DFT results

Calculations on tetragonal BaRh2Sb2 (space group #139) with r²SCAN+rVV10 yield a net spin moment of 0.00 μB per atom.